DFT results

crystal; space group; functional; result
ordered Sn0.25Si0.75; No. 156; GGA-PBEsol; "conventional cell volume 93.06 Å³; number of atoms in the cell 4"
Mo2Ru3Co; No. 8; SevenNet-0 (machine-learned potential); unit cell volume (Z = 2) 168.5 Å³
Zn4SeTe3; No. 8; DFT-LDA; "unit cell volume 410.1 Å³; number of formula units Z 2"
Ga2SiO4; Pna21; r²SCAN; cell volume (28 atoms) 413.6 Å³